We ran PBEsol on Mn3Co2PtNi2 (Fmm2) (remark: doubtful) and found that its unit-cell volume is 366.6 Å³, its number of formula units Z is 4 and its volume per atom is 11.46 Å³.

When Sr3Ga2SnSi (Imm2) is calculated with vdW-DF3-opt2, the unit-cell volume is 396.5 Å³ and the number of formula units Z is 2.

We ran r2SCAN+rVV10 on diaoyudaoite (sodium beta-alumina) and found that its unit-cell volume is 609.0 Å³, its number of atoms in the cell is 58 and its volume per atom is 10.50 Å³.

We ran SCAN on CuNiGaAl (P4mm) and found that its unit-cell volume (4 atoms) is 48.69 Å³.

We ran r2SCAN on Ti4ReCo (Cmmm) and found that its unit-cell volume is 179.4 Å³, its number of atoms in the cell is 12 and its volume per atom is 14.95 Å³.

We ran PET-OMat-S (machine-learned potential) on YNiIn (C2/m) and found that its unit-cell volume is 251.0 Å³ and its number of formula units Z is 4.

When Nb3Co8NiGa4 (Pm-3m) is calculated with PBE, the unit-cell volume is 205.4 Å³ and the number of atoms in the cell is 16.

When MgHgS2 (Cm) is calculated with HSE06, the unit-cell volume is 387.8 Å³, the number of formula units Z is 4 and the volume per atom is 24.24 Å³.

When V2Mo2Ge3Si5 (Amm2) is calculated with AM05, the unit-cell volume is 322.6 Å³, the number of formula units Z is 2 and the volume per atom is 13.44 Å³.

We ran SCAN+rVV10 on CuAl3As2S2 (P-4m2) and found that its unit-cell volume (8 atoms) is 162.3 Å³ and its volume per atom is 20.29 Å³.

When Sn2Ge2S2TeSe (Pm) is calculated with rev-vdW-DF2, the unit-cell volume is 202.8 Å³ and the number of formula units Z is 1.

When NaCl-type indium(III) antimonide is calculated with MACE-MPA-0 (machine-learned potential), the unit-cell volume is 228.7 Å³, the number of formula units Z is 4 and the volume per atom is 28.59 Å³.

We ran MACE-MPA-0+D3(BJ) (machine-learned potential) on KLiNb2O6 (R3) and found that its unit-cell volume (hexagonal axes) is 379.9 Å³ and its number of formula units Z is 3.

We ran rev-vdW-DF2 on LGSe (LiGaSe2) (P3_121) and found that its unit-cell volume is 275.0 Å³ and its number of formula units Z is 3.

We ran HISS on Ta6GaSi (Pm-3) and found that its unit-cell volume (Z = 1) is 134.9 Å³.

We ran HSE06 on PtAuBi2 (P-3m1) and found that its unit-cell volume (Z = 1) is 97.40 Å³.

We ran r2SCAN on Pd5AuBi (P4/mmm) and found that its unit-cell volume is 123.5 Å³ and its number of formula units Z is 1.

We ran r2SCAN on Sc5Ta2B13 (Cmcm) and found that its unit-cell volume (80 atoms) is 796.0 Å³ and its volume per atom is 9.950 Å³.

We ran r2SCAN+rVV10 on Fr2PoBr4Cl2 (I4/mmm) and found that its unit-cell volume is 648.2 Å³ and its number of formula units Z is 2.

We ran r2SCAN on HfSiC2 (P6_3mc) and found that its unit-cell volume is 104.9 Å³ and its number of atoms in the cell is 8.

We ran LDA on Ir2NiCuAl4 (Cmmm) and found that its unit-cell volume (Z = 2) is 200.7 Å³ and its volume per atom is 12.55 Å³.

When TaNb3P4 (P3m1) is calculated with PBE, the unit-cell volume is 156.9 Å³, the number of formula units Z is 1 and the volume per atom is 19.62 Å³.

When Cu4Zn3Al (I4/mmm) is calculated with LDA, the unit-cell volume (16 atoms) is 192.6 Å³.

When V2Fe4Si5 (Ibam) is calculated with r2SCAN, the unit-cell volume (44 atoms) is 515.2 Å³.